{"compound": "orthorhombic Sb2S3(100)/cubic InP(100) stack", "method": "r2SCAN+rVV10", "interface dipole (ID) [eV]": -0.305}